First-principles data

crystal; symmetry; theory; remark; magnetic moment [μB/formula unit]
LaMgSiPS6; R3; r2SCAN; -; 0.00
olivine lithium manganese(II) phosphate; -; B3LYP; in its own antiferromagnetic order; 0.00
HgZn3Si21P3; C2/m; r2SCAN+rVV10; -; 0.00
CrHf2Ge2TaN8; P2221; r2SCAN; -; 0.00